First-principles data

Within DFT-LDA, tetragonal NiAgCu2 (#123) is found to have a frequency of the lowest Γ-point optical mode (negative values denote imaginary frequencies) of 135.3 1/cm.